DFT results

Crystal, Symmetry, Method, Remark, B/G ratio, Longitudinal sound velocity [km s⁻¹], Shear wave velocity [km s⁻¹], Average elastic wave velocity v_m [km s⁻¹], T_Debye [K], "κ_ph,min [W/mK]"
Sc2CoIr, P4/mmm, DFT (r2SCAN), "metallic, and in good metals electrons carry most of the heat", 1.86, 5.23, 2.93, 3.26, 384, 0.97
AgCoF5, C2/c, r2SCAN+U, -, 1.70, 3.69, 2.12, 2.35, 293, 0.77